DFT results

With r2SCAN+rVV10, we obtain for NbS2 (R-3m) an interband ε2 at 0.5 eV of 0.51, an interband ε2 at 0.75 eV of 4.6, an interband ε2 at 1 eV of 11, an interband ε2 at 1.25 eV of 10, an interband ε2 at 1.5 eV of 10 and an interband ε2 at 2 eV of 5.2. Calculations on BaIr2Al2 (P4/nmm) with r²SCAN yield an interband ε2 at 3 eV of 15 and an interband ε2 at 5 eV of 5.1. Calculations on BaPtSb (I4_1md) with r2SCAN+rVV10 yield an interband ε2 at 0.5 eV of 19, an interband ε2 at 0.75 eV of 22, an interband ε2 at 1 eV of 16, an interband ε2 at 1.25 eV of 12, an interband ε2 at 1.5 eV of 16 and an interband ε2 at 2 eV of 7.5. Calculations on UPS (P4/nmm) with r²SCAN yield an interband ε2 at 0.5 eV of 26, an interband ε2 at 0.75 eV of 22, an interband ε2 at 1 eV of 26, an interband ε2 at 1.25 eV of 16, an interband ε2 at 1.5 eV of 12 and an interband ε2 at 2 eV of 7.2. With r²SCAN, we obtain for ScRhPtGa (I-4m2) an interband ε2 at 3 eV of 12 and an interband ε2 at 5 eV of 11. Calculations on SnNb3O6 (P6_3/mcm) with r²SCAN yield an interband ε2 at 3 eV of 5.7 and an interband ε2 at 5 eV of 7.0. Calculations on Au4In3Sn (I4/mmm) with r²SCAN yield an interband ε2 at 3 eV of 4.6 and an interband ε2 at 5 eV of 3.4. Calculations on Nb4SiC2As (P-6m2) with r²SCAN yield an interband ε2 at 0.5 eV of 42, an interband ε2 at 0.75 eV of 32, an interband ε2 at 1 eV of 40, an interband ε2 at 1.25 eV of 33, an interband ε2 at 1.5 eV of 30 and an interband ε2 at 2 eV of 20. Calculations on Y2P (Pnma) with r²SCAN yield an interband ε2 at 3 eV of 11 and an interband ε2 at 5 eV of 7.7. Calculations on ScHfSe3 (C2/m) with r²SCAN yield an interband ε2 at 3 eV of 8.2 and an interband ε2 at 5 eV of 6.4. With r²SCAN, we obtain for La2ScPd9 (P4/mmm) an interband ε2 at 3 eV of 18 and an interband ε2 at 5 eV of 11. With r²SCAN, we obtain for Fe5Ge (Cmmm) an interband ε2 at 3 eV of 15 and an interband ε2 at 5 eV of 6.9. Calculations on Ca3Ag2Sn3 (Cmcm) with r²SCAN yield an interband ε2 at 3 eV of 10 and an interband ε2 at 5 eV of 5.3. With r²SCAN, we obtain for Nb2Rh9Zn (P4/mmm) an interband ε2 at 3 eV of 28 and an interband ε2 at 5 eV of 7.2. Calculations on ruthenium tetraboride (RuB4) (Pmmn) with r²SCAN yield an interband ε2 at 0.5 eV of 5.9, an interband ε2 at 0.75 eV of 3.1, an interband ε2 at 1 eV of 2.5, an interband ε2 at 1.25 eV of 3.2, an interband ε2 at 1.5 eV of 3.5 and an interband ε2 at 2 eV of 8.0. With r²SCAN, we obtain for CuAu5Ga2 (Pbam) an interband ε2 at 3 eV of 9.2 and an interband ε2 at 5 eV of 5.0. With r²SCAN, we obtain for Co8Si (I4/mmm) an interband ε2 at 3 eV of 13 and an interband ε2 at 5 eV of 5.5. With r²SCAN, we obtain for TaRh2 (C2/m) an interband ε2 at 3 eV of 28 and an interband ε2 at 5 eV of 14. With r²SCAN, we obtain for Y2RhIr4Ge3 (P-4m2) an interband ε2 at 3 eV of 12 and an interband ε2 at 5 eV of 9.1. Calculations on BaMg2In2 (I4/mmm) with r²SCAN yield an interband ε2 at 3 eV of 12 and an interband ε2 at 5 eV of 3.7. With r²SCAN, we obtain for EuHg2In (Fm-3m) an interband ε2 at 0.5 eV of 75, an interband ε2 at 0.75 eV of 85, an interband ε2 at 1 eV of 51, an interband ε2 at 1.25 eV of 40, an interband ε2 at 1.5 eV of 23 and an interband ε2 at 2 eV of 10. Calculations on Ir2HfSn (P63/mmc) with r²SCAN yield an interband ε2 at 0.5 eV of 28, an interband ε2 at 0.75 eV of 40, an interband ε2 at 1 eV of 21, an interband ε2 at 1.25 eV of 15, an interband ε2 at 1.5 eV of 16 and an interband ε2 at 2 eV of 17. With r²SCAN, we obtain for SrAg6Sb2 (P4/mmm) an interband ε2 at 3 eV of 11 and an interband ε2 at 5 eV of 4.6. With r²SCAN, we obtain for Y3Mg3IrCuAu (P-6) an interband ε2 at 0.5 eV of 81, an interband ε2 at 0.75 eV of 59, an interband ε2 at 1 eV of 40, an interband ε2 at 1.25 eV of 22, an interband ε2 at 1.5 eV of 19 and an interband ε2 at 2 eV of 18. Calculations on LaRh3Ga2 (P6/mmm) with r²SCAN yield an interband ε2 at 3 eV of 11 and an interband ε2 at 5 eV of 7.9. Calculations on AuSc4SeS2 (P2/m) with r²SCAN yield an interband ε2 at 0.5 eV of 41, an interband ε2 at 0.75 eV of 31, an interband ε2 at 1 eV of 29, an interband ε2 at 1.25 eV of 20, an interband ε2 at 1.5 eV of 16 and an interband ε2 at 2 eV of 13. Calculations on PdPt3Te8 (C2/m) with r2SCAN+rVV10 yield an interband ε2 at 0.5 eV of 58, an interband ε2 at 0.75 eV of 46, an interband ε2 at 1 eV of 42, an interband ε2 at 1.25 eV of 38, an interband ε2 at 1.5 eV of 35 and an interband ε2 at 2 eV of 29. With r²SCAN, we obtain for Y2Ni3Al9 (Cmcm) an interband ε2 at 3 eV of 23 and an interband ε2 at 5 eV of 8.9. Calculations on Cu2AuAl (Pmmn) with r²SCAN yield an interband ε2 at 0.5 eV of 35, an interband ε2 at 0.75 eV of 45, an interband ε2 at 1 eV of 34, an interband ε2 at 1.25 eV of 26, an interband ε2 at 1.5 eV of 17 and an interband ε2 at 2 eV of 6.9. Calculations on TaV4W (F-43m) with r²SCAN yield an interband ε2 at 0.5 eV of 36, an interband ε2 at 0.75 eV of 47, an interband ε2 at 1 eV of 34, an interband ε2 at 1.25 eV of 33, an interband ε2 at 1.5 eV of 38 and an interband ε2 at 2 eV of 42. Calculations on MnCo5 (P4/mmm) with r²SCAN yield an interband ε2 at 0.5 eV of 66, an interband ε2 at 0.75 eV of 36, an interband ε2 at 1 eV of 23, an interband ε2 at 1.25 eV of 18, an interband ε2 at 1.5 eV of 19 and an interband ε2 at 2 eV of 18. Calculations on Mg2AuZn (Cmcm) with r²SCAN yield an interband ε2 at 3 eV of 6.5 and an interband ε2 at 5 eV of 2.3.